DFT results

Formula  Symmetry  Theory  Average distance between Cd and its 4 nearest neighbours [angstrom]  Average distance between Zn and its 4 nearest neighbours [angstrom]
monoclinic ZnCdHgS3  Cc  HSE  2.546  2.357